Calculated properties

Al2WCN2 [R3m]; DFT-r2SCAN; least plasma energy over polarisations 1.05 eV; ratio of the second-greatest to the greatest of the three principal plasma energies 1; share of sunlight that a flat surface absorbs 51 %; plasmonic quality −ε1/ε2 at 555 nm 0.00; reflectance at 555 nm 32 %